First-principles data

LDA run on MgScCu2 [Fm-3m] finished: volume of the unit cell = 240.1 Å³, number of formula units Z = 4
PBEsol run on tetragonal Ag3Cl2F [I4/mmm] finished: volume of the unit cell (Z = 2) = 220.3 Å³